Computed values

* B2 RuTi [Pm-3m, No. 221], uniaxial [111] strain of -1.5%: r2SCAN meta-GGA lowest optical-branch frequency at the BZ center (negative for an imaginary mode) 226.9 cm-1
* Pa2MgK2Se6 [C2/m, No. 12]: r2SCAN+rVV10 absolute value of eQV_zz/h at the magnesium nucleus 1.77 MHz, maximum magnesium nuclear quadrupole resonance (NQR) frequency 0.529 MHz
* Na2NbO6As [C2/c, No. 15]: r2SCAN meta-GGA EFG tensor eigenvalue Vzz for Nb 13.1 ×10²¹ V/m², quadrupole asymmetry parameter for niobium 0.64, absolute value of eQV_zz/h at the niobium nucleus 102 MHz, maximum niobium nuclear quadrupole resonance (NQR) frequency 16.4 MHz, EFG tensor eigenvalue Vzz for As -7.04 ×10²¹ V/m², quadrupole asymmetry parameter for arsenic 0.48
* Sr3P2O8(0001)/Ca5P3O12F(0001) junction: r2SCAN+rVV10 with HSE06 band edges valence band offset ΔEv (positive if lower in Ca5P3O12F) 0.443 eV, conduction band offset ΔEc (positive if lower in Ca5P3O12F) 0.433 eV